RaLa2MnS5 (space group I4/mcm)
functional: r2SCAN+rVV10
electron band mass: 0.60 mₑ

YLuV₂O₈ (space group I4̄, No. 82)
functional: r²SCAN
lowest optical phonon frequency at Γ (imaginary shown as negative): 128.5 cm-1

VFeCoNi (space group Pmmm, No. 47)
functional: LDA
ΔHf: -0.25 eV per atom

Ta₃PoI₇ (space group P3m1, No. 156)
functional: r2SCAN shifted to the HSE06 gap + spin-orbit coupling
calculated optical absorption onset relative to Eg: 0.17 eV
direct absorption onset at α = 10 μm⁻¹: 1.96 eV
coefficient of direct absorption for 589 nm light: 14 per μm
ideal solar cell efficiency η (thickness L = 0.5 μm, direct absorption): 27.1 %

PtNi₃Cu₃Al (space group R3m, No. 160)
functional: EAM (force field)
V/N: 12.2 A^3/atom

GaBr2I (space group P-1)
functional: rVV10
lowest optical phonon frequency at Γ (imaginary shown as negative): 30.66 cm-1

BaPtZn (space group P6₃/mmc, No. 194)
functional: r²SCAN
plasma frequency: 4.06 eV
root-mean-square Fermi velocity: 6.90 ×10⁵ m/s
product of electrical resistivity ρ and carrier mean free path λ: 21.8 ×10⁻¹⁶ Ω m²
lowest Drude plasma frequency: 3.40 eV
highest plasma frequency ωp in any direction: 4.36 eV
resistivity–mean free path product along the best axis: 19.5 ×10⁻¹⁶ Ω m²

Rb₄Fe₂S₅ (space group P1̄, No. 2)
functional: r2SCAN+rVV10 and HSE06
electronic contribution to the dielectric constant: 3.96
ionic contribution to the dielectric constant: 3.99
index of refraction (n): 1.99
optical anisotropy Δn: 0.294
normal-incidence reflectance below the band gap: 0.110
αe: 36.8 Å³ per formula unit

ZnAlGaSe₃Te (space group P1, No. 1)
functional: PET-OMAD-S (machine-learned potential)
compression modulus: 38 GPa

CuPO3F·2H2O (space group P21/c)
functional: r2SCAN+U+rVV10
EFG Vzz (F): 16.9 ×10²¹ V/m²
F quadrupolar asymmetry parameter ηQ: 0.03

Si₀.₆₃Ba₀.₂B₀.₁₇O₁.₇₁₅ glass
functional: r2SCAN+rVV10
remark: a learned potential made the glass
harmonic specific heat at 500 K: 0.720 J g⁻¹ K⁻¹
harmonic specific heat at 600 K: 0.764 J g⁻¹ K⁻¹

Sc₄SiTe₃ (space group P2/c, No. 13), neutral scandium on the tellurium site (site 2 of 3), supercell size: 32 atoms
functional: HSE06
electronic DOS in a window of about ±0.4 eV centered on the Fermi energy: 0.441 states/eV per atom

MnRhPdIn (space group I4̄m2, No. 119)
functional: r²SCAN
D(EF): 0.16 per eV per atom

NbPt₂Se₃Te₃ (space group P3m1, No. 156)
functional: rVV10
elastic stiffness c33: 39.10 GPa
elastic stiffness c44: 19.63 GPa
Hill-averaged Poisson ratio: 0.266

ZnSnSbP (space group Cc, No. 9)
functional: r2SCAN+rVV10
average vibrational frequency of the zinc atoms: 145 cm-1
average vibrational frequency of the tin atoms: 132 cm-1
average vibrational frequency of the antimony atoms: 126 cm-1
average vibrational frequency of the phosphorus atoms: 286 cm-1

TaCoB (space group Pmmn, No. 59)
functional: r²SCAN
C11: 460 GPa
C12: 194 GPa
C13: 224 GPa
C22: 508 GPa
C23: 136 GPa
C33: 484 GPa

Fd3̄m Si(100) covered by Pnma CaTiO₃(010), lattice match 2
functional: r2SCAN+rVV10
ideal work of separation: 1.69 J m-2
shortest distance across the interface: 1.68 Å
interface dipole Δ: -2.70 eV

Rb₂KNaBr₄ (space group P2/m, No. 10)
functional: r2SCAN+rVV10
mh* at 7° from [101]: 3.2 mₑ
mh* at 6° from [101̄]: 3.2 mₑ
mh* along b: 3.2 mₑ

fluorite-type PtSn2 (space group Fm-3m), at 600 K
functional: r²SCAN
remark: metallic, and in good metals electrons carry most of the heat; by r2SCAN, their part is 63 W/(m K) at 300 K; the lattice part leaves out scattering by electrons, so may be too high
lattice thermal conductivity κL: 1.7 W/m·K
isotope-pure lattice thermal conductivity (LTC): 1.7 W/m·K
κ_lat (grain size 100 nm): 1.4 W/m·K
lattice component of thermal diffusivity: 0.94 mm²/s
CV: 1.81 MJ/(m³ K)
heat-capacity-weighted anharmonic linewidth (% of frequency): 5.3

NiNbO₄ (space group C2/m, No. 12)
functional: HSE03
electronic DOS in a window of about ±0.4 eV centered on the Fermi energy: 0.104 states/eV per atom

CaPt₄Bi (space group F4̄3m, No. 216)
functional: r²SCAN
Pt 5d electron count per atom (filled states): 9.1
EF-referenced center of mass of the occupied Pt 5d partial DOS: -3.21 eV
Bi 6s electron count per atom (filled states): 1.9
EF-referenced center of mass of the occupied Bi 6s partial DOS: -11.13 eV
Bi 6p electron count per atom (filled states): 3.1
EF-referenced center of mass of the occupied Bi 6p partial DOS: -3.99 eV

TiRuAs (space group Ima2, No. 46)
functional: r²SCAN
shear elastic modulus: 76.2 GPa
Young's modulus: 203 GPa
ν: 0.33
theoretical density: 8.36 g cm⁻³
bulk modulus under hydrostatic loading: 199 GPa
universal anisotropic index: 0.11

ScGaAl2O6 (space group Pna21), (011) surface
functional: r²SCAN
E_surf: 1.43 J m-2

LaCrO₄ (space group I4₁/a, No. 88)
functional: PET-OMat-S (machine-learned potential)
elastic stiffness c44: 42.41 GPa
Hill-averaged Poisson ratio: 0.351
aggregate compressional wave velocity VP: 5.760 km s⁻¹
isotropic aggregate VS: 2.761 km s⁻¹
Debye temperature derived from elastic moduli: 386.6 K

La₅CoRh (space group P2₁/m, No. 11)
functional: r²SCAN
ΔHf: -0.24 eV per atom

TaNi₉Al₂ (space group P4/mmm, No. 123)
functional: r²SCAN
remark: metallic, and in good metals electrons carry most of the heat
Pugh's ratio B/G: 2.02
speed of sound (longitudinal): 6.19 km s⁻¹
speed of sound (transverse waves): 3.38 km s⁻¹
average sound velocity: 3.77 km s⁻¹
TD: 500 K
minimum phonon thermal conductivity: 1.4 W/m·K

LaRhPtAs₂ (space group P4/nmm, No. 129)
functional: r²SCAN
D(EF): 0.30 per eV per atom

LaYAl₂O₆ (space group Pmma, No. 51), Pmma-ordered, unlike-pair fraction 67%
functional: PBEsol
relative energy E_rel (reference: Imm2 ordering): 4.437 meV atom⁻¹

YPtGe(101) slab (space group Pnma, No. 62), Y₂PtGe-terminated, with Pt beneath
functional: r²SCAN
workfunction: 3.15 eV

Rb₂NiF₆ (space group Fm3̄m, No. 225), conduction electrons
functional: HSE06 + spin-orbit coupling
peak relaxation-time-normalized power factor at 300 K: 13 ×10¹⁰ W/(m K² s)
peak relaxation-time-normalized power factor at 600 K: 15 ×10¹⁰ W/(m K² s)
peak relaxation-time-normalized power factor at 900 K: 13 ×10¹⁰ W/(m K² s)

Rb₃Pb₂NiF₉ (space group P3̄m1, No. 164)
functional: r2SCAN+U
average Bader volume of Rb: 27.2 Å^3
average Bader volume of Pb: 20.4 Å^3
average Bader volume of Ni: 8.8 Å^3
average Bader volume of F: 16.4 Å^3

NiCr₃S₆ (space group R3̄, No. 148)
functional: r²SCAN
Ni 3d electron count per atom (filled states): 8.5
EF-referenced center of mass of the occupied Ni 3d partial DOS: -2.31 eV
Cr 3d electron count per atom (filled states): 4.8
EF-referenced center of mass of the occupied Cr 3d partial DOS: -2.16 eV
S 3p electron count per atom (filled states): 4.6
EF-referenced center of mass of the occupied S 3p partial DOS: -3.08 eV